First-principles data

crystal	space group	method	remark	result
MoSeS	P-6m2	HSE06 + SOC	-	undoped conductivity σ divided by scattering time τ at 600 K 0.00087 ×10¹⁸ per Ω m s; undoped conductivity σ divided by scattering time τ at 900 K 0.031 ×10¹⁸ per Ω m s
FeSi-type SnRh	-	r2SCAN + SOC	The undoped crystal's own electrons and holes change the coefficient by 10 μV/K or more up to 10²¹ per cm³ at 300 K, up to 10²¹ at 600 K and up to 10²¹ at 900 K, and the second set's often at heavier doping and lower temperature too. Those values hang on the overlap, and on giving electrons and holes the same relaxation time. HSE06 gives these bands no gap	undoped conductivity σ divided by scattering time τ at 300 K 67 ×10¹⁸ per Ω m s; undoped conductivity σ divided by scattering time τ at 600 K 69 ×10¹⁸ per Ω m s; undoped conductivity σ divided by scattering time τ at 900 K 75 ×10¹⁸ per Ω m s
Sn2Mg2AsP3	C2	r2SCAN + SOC	-	electrical conductivity per relaxation time σ/τ of the undoped material in its most conductive direction at 900 K 0.00031 ×10¹⁸ per Ω m s; intrinsic conductivity per relaxation time σ/τ at 900 K along the second most conductive axis 0.00028 ×10¹⁸ per Ω m s; electrical conductivity divided by relaxation time (undoped, third-best conducting axis, 900 K) 0.00025 ×10¹⁸ per Ω m s
calcium aluminum germanide Ca3Al2Ge2	Immm	r2SCAN + SOC	The undoped crystal's own electrons and holes change the coefficient by 10 μV/K or more up to 10²¹ per cm³ at 300 K, up to 10²¹ at 600 K and up to 10²¹ at 900 K, and the second set's often at heavier doping and lower temperature too. Those values, of which some even have their sign reversed, hang on the overlap, and on giving electrons and holes the same relaxation time. r2SCAN can close a real gap. HSE06 gives these bands no gap	undoped conductivity σ divided by scattering time τ at 300 K 140 ×10¹⁸ per Ω m s; undoped conductivity σ divided by scattering time τ at 600 K 140 ×10¹⁸ per Ω m s; undoped conductivity σ divided by scattering time τ at 900 K 140 ×10¹⁸ per Ω m s